First-principles data

r²SCAN gives CdUO4 (space group R-3m) an elastic constant (C11) of 252 GPa, an elastic constant (C12) of 140 GPa, an elastic constant (C13) of 137 GPa, an elastic constant (C33) of 206 GPa, an elastic constant (C44) of 60.6 GPa and an elastic constant (C14) of 27.6 GPa.
r2SCAN+U and HSE06 predicts that FeSc$_2$TiO$_6$ (space group P1) (remark: signs depend on the cell's orientation) has a piezoelectric stress coefficient (e21) of 0.26 C/m², a piezoelectric stress coefficient (e22) of -0.35 C/m², a piezoelectric stress coefficient (e23) of 0.07 C/m², a piezoelectric stress coefficient (e24) of -0.04 C/m², a piezoelectric stress coefficient (e25) of 0.02 C/m² and a piezoelectric stress coefficient (e26) of 0.04 C/m².
r2SCAN+rVV10 gives InTa$_4$Te$_6$Se$_2$ (space group Imm2) a net moment of 0.08 μB/atom.
HSE gives Y 3d5/2 in anti-CdCl2-type diyttrium carbide a binding energy from the Fermi level of 154.62 eV.
SG4 gives ordered ZnSnAs$_{1.5}$Sb$_{0.5}$ (space group C2) (under biaxial strain of -2.4% in the (001) plane, other dimensions fixed) an energy relative to the unstrained cell of 13.78 meV/atom and a mean in-plane stress, positive in tension of -3.582 GPa.
rev-vdW-DF2 gives SO3 (space group P21/c) (+4.5% shear strain between [001] and [010]) an onset of strong absorption (10 per μm) of 6.036 eV, a reflectance at 589 nm of 7.932 %, a refractive index at 589 nm of 1.784, an extinction coefficient at 589 nm of 0.000, a refractive index at 193 nm of 2.454 and an extinction coefficient at 193 nm of 0.268.
r2SCAN with HSE06's shift predicts that amorphous In$_2$O$_3$-SnO$_2$-Al$_2$O$_3$ (33.3 mol% In$_2$O$_3$ and 21.7 mol% Al$_2$O$_3$, balance SnO$_2$) (remark: a learned potential made the glass) has a calculated Tauc gap of 2.561 eV and a refractive index at 633 nm of 1.991.
r²SCAN gives Lu$_3$AlO$_6$ (space group R$\bar{3}$) a bulk over shear modulus of 2.20, a longitudinal sound speed of 5.71 km/s, a transverse sound speed of 3.04 km/s, a mean sound speed of 3.40 km/s, a Debye temperature of 437 K and a minimum lattice thermal conductivity of 1.2 W/(m K).
r2SCAN + spin-orbit coupling gives holes in the valence band of AlB2-type hafnium diboride (space group P6/mmm) (remark: The undoped crystal's own electrons and holes change the coefficient by 10 μV/K or more up to 10²¹ per cm³ at 300 K, up to 10²¹ at 600 K and up to 10²¹ at 900 K, and the second set's often at heavier doping and lower temperature too. Those values, of which some even have their sign reversed, hang on the overlap, and on giving electrons and holes the same relaxation time. r2SCAN can close a real gap. HSE06 gives these bands no gap) a Seebeck coefficient at 300 K (doping 1e+18 per cm³) of -11 μV/K, a Seebeck coefficient at 300 K (doping 1e+19 per cm³) of -11 μV/K, a Seebeck coefficient at 300 K (doping 1e+20 per cm³) of -11 μV/K and a Seebeck coefficient at 300 K (doping 1e+21 per cm³) of -14 μV/K.
r²SCAN gives La$_2$Zn$_2$SbAsO$_2$ (space group P4mm) an isochoric specific heat at 298 K of 0.288 J/(g K).
r²SCAN gives La$_4$SbO$_4$I (space group C2/m) a bulk modulus of 66 GPa.
LDA predicts that Sc$_4$BS$_3$ (space group R$\bar{3}$m) has a density of 3.73 g/cm³, an energy above competing phases of 131 meV/atom and a states at Fermi level of 0.74 per eV per atom.
r²SCAN predicts that AgCu$_4$F$_7$ (space group Imm2) has an energy above hull of 120 meV/atom, a cohesive energy of 3.53 eV/atom and a density of 5.49 g/cm³.
r²SCAN predicts that Ni$_2$PtCu$_5$ (space group I4/mmm) (remark: metallic, and in good metals electrons carry most of the heat) has a bulk over shear modulus of 2.92, a longitudinal sound speed of 4.99 km/s, a transverse sound speed of 2.42 km/s, a mean sound speed of 2.72 km/s, a Debye temperature of 356 K and a minimum lattice thermal conductivity of 1.1 W/(m K).
r²SCAN gives ThNi2Si2 (space group I4/mmm) a states at the Fermi level of 0.50 per eV per atom.
r²SCAN predicts that MgCd$_2$O$_3$ (space group Cmc2$_1$) has a lattice thermal conductivity along c at 300 K by the Boltzmann equation in r2SCAN of 11.09 W/(m K).
r²SCAN gives Hf5MoRu4 (space group P4/mmm) a states at Fermi level with spin-orbit coupling of 0.42 per eV per atom.
HSE06 + spin-orbit coupling gives holes in the valence band of BiCu$_2$AlSe$_4$ (space group I$\bar{4}$2m) a Seebeck coefficient at 900 K (doping 1e+18 per cm³) of 105 μV/K, a Seebeck coefficient at 900 K (doping 1e+19 per cm³) of 184 μV/K, a Seebeck coefficient at 900 K (doping 1e+20 per cm³) of 278 μV/K and a Seebeck coefficient at 900 K (doping 1e+21 per cm³) of 114 μV/K.
r2SCAN+U predicts that Fe$_3$OF$_5$ (space group Cmmm) has a gap slope with pressure of -6.9 meV/GPa, a calculated gap slope with log volume of 0.85 eV, a calculated least direct gap slope with log volume of 0.94 eV, a log moment slope with log volume of 0.06 and a hydrostatic bulk modulus of 122 GPa.
r²SCAN predicts that Sc$_6$SnGe$_2$Te$_3$ (space group C2/m) has a nearest neighbours (Sc–Ge) of 2.73 Å, a nearest neighbours (Sc–Sn) of 2.86 Å and a nearest neighbours (Sc–Te) of 2.93 Å.
r²SCAN gives 121Sb Mössbauer spectroscopy of antimony(V) oxide (Sb$_2$O$_5$) (space group Cmmm) an isomer shift against InSb (Sb) of 9.54 mm/s, a quadrupole coupling (Sb) of 5.59 mm/s, a field gradient Vzz (Sb) of -12.7 ×10²¹ V/m² and a field gradient's asymmetry (Sb) of 0.67.
r²SCAN predicts that YbCmV$_2$O$_8$ (space group I$\bar{4}$m2) has a sizes of spin moments (with spin-orbit coupling, Yb) of 0.80 μB, a sizes of spin moments (with spin-orbit coupling, Cm) of 6.14 μB and a net spin moment (with spin-orbit coupling) of 5.93 μB per formula unit.
r²SCAN predicts that the (110) face of Ho$_3$Ru$_3$InGa$_8$ (space group Pm$\bar{3}$m) has a surface energy of 1.45 J/m2.
r2SCAN+rVV10 predicts that CuMnGaTe$_4$ (space group P4$_1$22) has a states at the Fermi level per eV per atom of its element (Cu 3d) of 0.13, a states at the Fermi level per eV per atom of its element (Mn 3d) of 0.19, a states at the Fermi level per eV per atom of its element (Ga 4s) of 0.010, a states at the Fermi level per eV per atom of its element (Ga 4p) of 0.057, a states at the Fermi level per eV per atom of its element (Te 5s) of 0.009 and a states at the Fermi level per eV per atom of its element (Te 5p) of 0.30.
GGA-PBEsol predicts that Hf$_\text{Eu}$ in europium orthoniobate (EuNbO$_4$) (space group C2/c) (substitution level 1/4) (remark: doubtful) has a substitution energy of -2.22 eV.
r²SCAN predicts that Sr$_2$InGaO$_5$ (space group Cmc2$_1$) (600 K) has a cubic forces at classical thermal displacements percent of harmonic of 25, a four phonon percent of heat carrying phonons scattering of 14 and a tunnelling percent of conductivity of 21.
r2SCAN+rVV10 gives Ni(001) on GeO2(101) (rutile structure) (remark: this method failed a lab check: a work of adhesion's change between two substrates) a work of separation of 2.21 J/m², a work of adhesion (at most twice the metal's surface energy) of 2.21 J/m² and a contact angle of 104 degrees.
GGA-PBEsol gives LaTlSTe (space group R3m) a static permittivity of 20.0.
r²SCAN gives Pb$_3$CdSeTe$_3$ (space group Cm) ((001) plane strained biaxially by +3%) a volume of 32.8 Å³/atom.
r²SCAN predicts that Ca$_5$Ag$_2$Ga (space group I4/mcm) has a mean Bader basin volume (Ca) of 17.7 Å³, a mean Bader basin volume (Ag) of 41.4 Å³ and a mean Bader basin volume (Ga) of 62.7 Å³.
r2SCAN+U gives Cs$_2$WF$_6$ (space group P$\bar{3}$m1) a Curie Weiss temperature of -0.37 K.
HSE predicts that BaSe$_2$O (space group P$\bar{4}$2$_1$m) has a density of 4.887 g/cm³, a mean distance to the nearest neighbour of 2.218 Å, a lattice constant a of 6.915 Å, a lattice constant c of 4.424 Å and a mean distance from the O site to its 2 nearest neighbours of 1.860 Å.